DFT results

crystal  symmetry  theory  distance to the next valence band [eV]
ZnScInTe3  Pnma  r2SCAN+rVV10  0.00
CaZr(AsO4)2  C2/m  DFT-r2SCAN  0.47
BaBiNbO6  P-31c  DFT-r2SCAN  0.00
Rb3ZnCl5  I4/mcm  r2SCAN+rVV10  0.00
TlSr2Nb3O10  P4/mmm  DFT-r2SCAN  0.00
RbHfTiN3  Cmcm  DFT-r2SCAN  0.00
C15H15AsMoO3Si  P-1  r2SCAN+rVV10  0.00
Ca6InN5  P63/mcm  DFT-r2SCAN  0.00
Ag9AlS6  P1  DFT-r2SCAN  0.00
monoclinic Na4P4O12·4H2O  P21/c  DFT-r2SCAN  0.00
CsKPdH2  I4mm  DFT-r2SCAN  0.56
SrLaCuTeS2  Cmcm  r2SCAN+rVV10  0.06
Ge(TeO3)2  P2_1/c  DFT-r2SCAN  0.00
LaAsSe3  Pnma  DFT-r2SCAN  0.36
Ba2ZrO4  Pbam  DFT-r2SCAN  0.00
DGG garnet  -  DFT-r2SCAN  0.00